Simulation summary

formula	space group	theory	result
K4Ge2SiTe6	P21	at 0 K, r2SCAN	maximum r_ij^S 13.10 pm/V; constant-strain EO figure of merit n³r in the most favorable direction 253.6 pm/V; maximum ratio of clamped n³r to the dielectric constant in the field direction 11.77 pm/V
AgAuBr2	C2	at 0 K, r2SCAN	maximum r_ij^S 3.44 pm/V; maximum clamped electro-optic figure of merit n³r 39.0 pm/V; constant-strain n³r normalised by the permittivity along the field for the most favourable direction 6.80 pm/V
KLaHf2O6	Cm	at 0 K, r2SCAN	maximum r_ij^S 8.67 pm/V; constant-strain EO figure of merit n³r in the most favorable direction 78.0 pm/V; maximum ratio of clamped n³r to the dielectric constant in the field direction 3.18 pm/V
Cs2SnICl3	Aem2	at 0 K, r2SCAN+rVV10	maximum r_ij^S 115.37 pm/V; constant-strain EO figure of merit n³r in the most favorable direction 904.6 pm/V; maximum ratio of clamped n³r to the dielectric constant in the field direction 28.06 pm/V
LiAlTiO4	P4_122	at 0 K, r2SCAN	maximum r_ij^S 0.34 pm/V; constant-strain EO figure of merit n³r in the most favorable direction 2.6 pm/V; maximum ratio of clamped n³r to the dielectric constant in the field direction 0.15 pm/V
Sr2SnB6S12	R-3	at 0 K, the Pockels tensor	maximum r_ij^S 0.00 pm/V; maximum ratio of clamped n³r to the dielectric constant in the field direction 0.00 pm/V; constant-strain EO figure of merit n³r in the most favorable direction 0.0 pm/V
LiBeB2N3	Cm	at 0 K, PBE	maximum r_ij^S 6.33 pm/V; maximum clamped electro-optic figure of merit n³r 55.1 pm/V; maximum ratio of clamped n³r to the dielectric constant in the field direction 7.38 pm/V
PbTiGeO5	P1	at 0 K, r2SCAN	maximum r_ij^S 48.14 pm/V; constant-strain EO figure of merit n³r in the most favorable direction 609.6 pm/V; maximum ratio of clamped n³r to the dielectric constant in the field direction 11.22 pm/V
RbSeO2F	Cm	at 0 K, r2SCAN	maximum r_ij^S 17.77 pm/V; maximum clamped electro-optic figure of merit n³r 82.7 pm/V; constant-strain n³r normalised by the permittivity along the field for the most favourable direction 8.34 pm/V
Cs2AgAuI4	Cm	at 0 K, r2SCAN+rVV10	maximum r_ij^S 9.88 pm/V; constant-strain EO figure of merit n³r in the most favorable direction 68.2 pm/V; maximum ratio of clamped n³r to the dielectric constant in the field direction 8.50 pm/V
Cd5(BO3)3F	Cm	at 0 K, r2SCAN	maximum r_ij^S 3.01 pm/V; constant-strain EO figure of merit n³r in the most favorable direction 19.9 pm/V; maximum ratio of clamped n³r to the dielectric constant in the field direction 1.71 pm/V
silver metaniobate	R3c	at 0 K, r2SCAN	maximum r_ij^S 34.42 pm/V; constant-strain EO figure of merit n³r in the most favorable direction 493.9 pm/V; maximum ratio of clamped n³r to the dielectric constant in the field direction 12.51 pm/V
RbWB3O8	P1	at 0 K, r2SCAN	maximum r_ij^S 24.09 pm/V; maximum clamped electro-optic figure of merit n³r 107.3 pm/V; constant-strain n³r normalised by the permittivity along the field for the most favourable direction 13.62 pm/V
GeSi2O6	C2	at 0 K, r2SCAN	maximum r_ij^S 0.89 pm/V; constant-strain EO figure of merit n³r in the most favorable direction 3.6 pm/V; maximum ratio of clamped n³r to the dielectric constant in the field direction 0.73 pm/V
defect chalcopyrite HgGa2S4	I-4	at 0 K, r2SCAN	maximum r_ij^S 5.85 pm/V; maximum clamped electro-optic figure of merit n³r 87.5 pm/V; constant-strain n³r normalised by the permittivity along the field for the most favourable direction 7.80 pm/V